Simulation summary

DFT-r2SCAN predicts that ThIrH5 (Pmc21) has a unit cell volume (14 atoms) of 133.7 Å³.
DFT-r2SCAN predicts that β-tin-type InSb (I-4m2) has a cell volume (Z = 2) of 110.3 Å³ and a volume per atom of 27.57 Å³.
DFT-PBEsol gives the ruthenium palladium nickel germanide RuPd2NiGe2 (#115) a cell volume V of 84.69 Å³ and a number of formula units Z of 1.
DFT-PBEsol predicts that the iron chromium sulfide FeCr2S4 (#12) has a volume of the unit cell (14 atoms) of 180.5 Å³.
r²SCAN+rVV10 predicts that CaTl2 intermetallic (#194) has a unit cell volume of 169.2 Å³ and a number of atoms in the cell of 6.
DFT-r2SCAN gives LiNaCO3 (#174) a volume of the conventional unit cell of 192.6 Å³ and a number of formula units Z of 3.
SevenNet-0 (machine-learned potential) predicts that the lead titanium oxide PbTiO3 (#38) has a volume of the unit cell of 130.2 Å³ and a number of formula units Z of 2.
DFT-PBEsol predicts that BaMnWO6 (P312) has a volume of the conventional unit cell of 128.0 Å³, a number of atoms in the cell of 9 and a volume per atom of 14.22 Å³.
DFT-r2SCAN gives the barium sulfide BaS3 (#41) a cell volume V (Z = 4) of 456.5 Å³.
DFT-PBEsol predicts that the strontium hafnium chloride SrHfCl2 (#164) has a volume of the conventional unit cell (4 atoms) of 82.02 Å³.
PW91 predicts that MgPbSSe (#160) has a unit-cell volume (hexagonal axes) of 337.0 Å³, a number of atoms in the cell of 12 and a volume per atom of 28.08 Å³.
r²SCAN+U gives NbVF7 (R3) a unit cell volume (hexagonal axes) of 358.6 Å³ and a number of formula units Z of 3.